{"formula": "huanghoite (BaCe(CO₃)₂F)", "xc": "r2SCAN+U", "number of electrons in occupied 5p states per Ba atom": 6.0, "occupied Ba 5p band centre relative to the VBM [eV]": -12.70, "number of electrons in occupied 5d states per Ce atom": 1.1, "occupied Ce 5d band centre relative to the VBM [eV]": -5.77, "number of electrons in occupied 4f states per Ce atom": 1.2, "occupied Ce 4f band centre relative to the VBM [eV]": -0.26}
{"formula": "Cm₂GeCl₂", "sg": "No. 164", "xc": "r2SCAN+rVV10", "Cm 6d PDOS per atom integrated over occupied states": 1.8, "Cm 5f PDOS per atom integrated over occupied states": 7.1, "centroid of the occupied Cm 5f PDOS (VBM set to zero) [eV]": -3.40, "number of electrons in occupied 4s states per Ge atom": 1.3, "occupied Ge 4s band centre relative to the VBM [eV]": -7.58, "number of electrons in occupied 4p states per Ge atom": 3.1}
{"formula": "CsRh(SeO4)2", "sg": "P-3", "xc": "r2SCAN meta-GGA", "number of electrons in occupied 2p states per O atom": 4.8, "occupied O 2p band centre relative to the VBM [eV]": -3.73}
{"formula": "PbIn₂I₈", "sg": "No. 12", "xc": "r2SCAN+rVV10", "number of electrons in occupied 5p states per I atom": 5.2, "occupied I 5p band centre relative to the VBM [eV]": -1.41}
{"formula": "EuSeO₃", "sg": "No. 62", "xc": "r2SCAN meta-GGA", "number of electrons in occupied 5d states per Eu atom": 0.8, "occupied Eu 5d band centre relative to the VBM [eV]": -6.59, "number of electrons in occupied 4f states per Eu atom": 6.9, "occupied Eu 4f band centre relative to the VBM [eV]": -0.18, "number of electrons in occupied 4p states per Se atom": 2.1, "occupied Se 4p band centre relative to the VBM [eV]": -8.49}
{"formula": "vacancy-ordered double perovskite rubidium hexabromostannate", "sg": "No. 225", "xc": "r2SCAN+rVV10", "number of electrons in occupied 4p states per Rb atom": 6.0, "occupied Rb 4p band centre relative to the VBM [eV]": -9.32, "number of electrons in occupied 5s states per Sn atom": 1.2, "occupied Sn 5s band centre relative to the VBM [eV]": -7.43, "number of electrons in occupied 5p states per Sn atom": 1.9, "number of electrons in occupied 4p states per Br atom": 5.4}
{"formula": "RaSeS₂", "sg": "No. 113", "xc": "r2SCAN+rVV10", "number of electrons in occupied 4p states per Se atom": 4.1, "number of electrons in occupied 3p states per S atom": 4.8, "occupied S 3p band centre relative to the VBM [eV]": -2.36}
{"formula": "NaPb₂PuBr₈", "sg": "No. 2", "xc": "r2SCAN+U", "number of electrons in occupied 4p states per Br atom": 5.4, "occupied Br 4p band centre relative to the VBM [eV]": -1.83}
{"formula": "MgNiAl₃", "sg": "No. 62", "xc": "r2SCAN meta-GGA", "number of electrons in occupied 3d states per Ni atom": 9.0, "band center ε_3d − E_F of occupied Ni states [eV]": -2.57, "number of electrons in occupied 3p states per Al atom": 2.5, "band center ε_3p − E_F of occupied Al states [eV]": -3.71}
{"formula": "Ag₃SbS₄", "sg": "No. 31", "xc": "r2SCAN meta-GGA", "number of electrons in occupied 4d states per Ag atom": 9.8, "occupied Ag 4d band centre relative to the VBM [eV]": -3.13, "number of electrons in occupied 5s states per Sb atom": 1.4, "occupied Sb 5s band centre relative to the VBM [eV]": -11.11, "number of electrons in occupied 5p states per Sb atom": 2.5, "number of electrons in occupied 3p states per S atom": 4.8}
{"formula": "LaPt₄Al", "sg": "No. 65", "xc": "r2SCAN meta-GGA", "number of electrons in occupied 5d states per La atom": 2.0, "band center ε_5d − E_F of occupied La states [eV]": -3.39, "number of electrons in occupied 4f states per La atom": 0.2, "band center ε_4f − E_F of occupied La states [eV]": -2.41, "number of electrons in occupied 5d states per Pt atom": 9.0, "band center ε_5d − E_F of occupied Pt states [eV]": -3.41}
{"formula": "Sm₃NS₃", "sg": "No. 62", "xc": "r2SCAN meta-GGA", "number of electrons in occupied 5d states per Sm atom": 1.7, "occupied Sm 5d band centre relative to the VBM [eV]": -2.74, "number of electrons in occupied 2p states per N atom": 4.0, "occupied N 2p band centre relative to the VBM [eV]": -1.11, "number of electrons in occupied 3p states per S atom": 4.8, "occupied S 3p band centre relative to the VBM [eV]": -2.16}
{"formula": "Ba4CePd3O12", "sg": "C2/m", "xc": "r2SCAN meta-GGA", "number of electrons in occupied 4d states per Pd atom": 7.9, "occupied Pd 4d band centre relative to the VBM [eV]": -3.71, "number of electrons in occupied 2p states per O atom": 5.0, "occupied O 2p band centre relative to the VBM [eV]": -2.34}
{"formula": "SrGaOsO₆", "sg": "No. 149", "xc": "r2SCAN meta-GGA", "number of electrons in occupied 2p states per O atom": 4.9, "occupied O 2p band centre relative to the VBM [eV]": -3.68}
{"formula": "Cu4PtO5", "sg": "P2/m", "xc": "r2SCAN+U", "number of electrons in occupied 3d states per Cu atom": 9.3, "band center ε_3d − E_F of occupied Cu states [eV]": -5.01, "number of electrons in occupied 5d states per Pt atom": 8.2, "band center ε_5d − E_F of occupied Pt states [eV]": -3.59, "number of electrons in occupied 2p states per O atom": 5.1, "band center ε_2p − E_F of occupied O states [eV]": -5.39}
{"formula": "Sr₂Au₂In₃", "sg": "No. 12", "xc": "r2SCAN meta-GGA", "number of electrons in occupied 5d states per Au atom": 9.7, "band center ε_5d − E_F of occupied Au states [eV]": -4.85, "number of electrons in occupied 5s states per In atom": 1.4, "band center ε_5s − E_F of occupied In states [eV]": -5.42, "number of electrons in occupied 5p states per In atom": 2.5, "band center ε_5p − E_F of occupied In states [eV]": -2.62}
{"formula": "Be₂Sn₂AsP₃", "sg": "No. 5", "xc": "r2SCAN meta-GGA", "number of electrons in occupied 5s states per Sn atom": 1.3, "occupied Sn 5s band centre relative to the VBM [eV]": -8.02, "number of electrons in occupied 5p states per Sn atom": 2.2, "number of electrons in occupied 4s states per As atom": 1.4, "occupied As 4s band centre relative to the VBM [eV]": -10.91, "number of electrons in occupied 4p states per As atom": 3.6}
{"formula": "Fe₂Ga", "sg": "No. 194", "xc": "r2SCAN meta-GGA", "number of electrons in occupied 3d states per Fe atom": 6.7, "band center ε_3d − E_F of occupied Fe states [eV]": -2.84, "number of electrons in occupied 4s states per Ga atom": 1.3, "band center ε_4s − E_F of occupied Ga states [eV]": -7.62, "number of electrons in occupied 4p states per Ga atom": 2.8, "band center ε_4p − E_F of occupied Ga states [eV]": -3.84}
{"formula": "FePO4", "sg": "P6422", "xc": "r2SCAN+U", "number of electrons in occupied 3d states per Fe atom": 5.7, "occupied Fe 3d band centre relative to the VBM [eV]": -5.28, "number of electrons in occupied 3p states per P atom": 1.0, "occupied P 3p band centre relative to the VBM [eV]": -5.04, "number of electrons in occupied 2p states per O atom": 5.1, "occupied O 2p band centre relative to the VBM [eV]": -2.79}
{"formula": "Ag₂In₂Ga", "sg": "No. 12", "xc": "r2SCAN meta-GGA", "number of electrons in occupied 4d states per Ag atom": 9.7, "band center ε_4d − E_F of occupied Ag states [eV]": -5.44, "number of electrons in occupied 5s states per In atom": 1.3, "band center ε_5s − E_F of occupied In states [eV]": -4.91, "number of electrons in occupied 5p states per In atom": 1.9, "band center ε_5p − E_F of occupied In states [eV]": -3.49}
{"formula": "C18H32MnN2O8P2", "sg": "P-1", "xc": "r2SCAN+rVV10", "number of electrons in occupied 2p states per C atom": 2.8, "occupied C 2p band centre relative to the VBM [eV]": -6.11, "number of electrons in occupied 3p states per P atom": 1.3, "occupied P 3p band centre relative to the VBM [eV]": -7.16, "number of electrons in occupied 2p states per O atom": 5.0, "occupied O 2p band centre relative to the VBM [eV]": -5.15}
{"formula": "Y₄Cu₇O₁₆", "sg": "No. 2", "xc": "r2SCAN meta-GGA", "number of electrons in occupied 4d states per Y atom": 1.1, "occupied Y 4d band centre relative to the VBM [eV]": -3.62, "number of electrons in occupied 3d states per Cu atom": 9.1, "occupied Cu 3d band centre relative to the VBM [eV]": -3.60, "number of electrons in occupied 2p states per O atom": 4.9, "occupied O 2p band centre relative to the VBM [eV]": -3.39}
{"formula": "Na2PaIrO6", "sg": "C2/m", "xc": "r2SCAN meta-GGA", "number of electrons in occupied 6d states per Pa atom": 1.7, "band center ε_6d − E_F of occupied Pa states [eV]": -4.36, "number of electrons in occupied 5f states per Pa atom": 1.6, "band center ε_5f − E_F of occupied Pa states [eV]": -3.07, "number of electrons in occupied 5d states per Ir atom": 6.3, "band center ε_5d − E_F of occupied Ir states [eV]": -4.48}
{"formula": "La₂Au₄Ge₃Bi", "sg": "No. 115", "xc": "r2SCAN meta-GGA", "number of electrons in occupied 6p states per Bi atom": 3.3, "band center ε_6p − E_F of occupied Bi states [eV]": -3.63}